Computed values

Within HSE06 with spin–orbit coupling, hexagonal YZnGe (P6$_{3}$/mmc) is found to have an undoped electrical conductivity over relaxation time at 300 K of 160 ×10¹⁸ per Ω m s, an undoped electrical conductivity over relaxation time at 600 K of 160 ×10¹⁸ per Ω m s and an undoped electrical conductivity over relaxation time at 900 K of 160 ×10¹⁸ per Ω m s.